Computed values

r²SCAN predicts that V4Cr3Fe2 (space group P-3m1) has an E_hull of 46 meV/atom, a cohesive energy (E_coh) of 4.29 eV atom⁻¹, a D(EF) of 0.71 per eV per atom, a band value of the electronic specific heat coefficient of 15.12 mJ/(mol K²) and a crystallographic density Dx of 6.83 g/cm³.
PBEsol+DMFT predicts that tetragonal Fe2 Nd1 Si2 (space group I4/mmm) has a γel of 11.255 mJ/(mol K²).
r²SCAN predicts that Y2ScAuN (space group P4/mmm) has an E_hull of 100 meV/atom, a cohesive energy (E_coh) of 5.29 eV atom⁻¹, a D(EF) of 0.44 per eV per atom, a band value of the electronic specific heat coefficient of 5.15 mJ/(mol K²), a crystallographic density Dx of 7.25 g/cm³ and a spin-orbit-corrected formation energy per atom of -1.215 eV atom⁻¹.
r²SCAN gives KBiW2O8 (space group C2/c) a heat capacity Cv at 50 K of 58 J/(mol K), a heat capacity Cv at 100 K of 119 J/(mol K), a heat capacity Cv at 200 K of 191 J/(mol K), a heat capacity Cv at 298 K of 230 J/(mol K), a heat capacity Cv at 600 K of 276 J/(mol K) and a heat capacity Cv at 1000 K of 290 J/(mol K).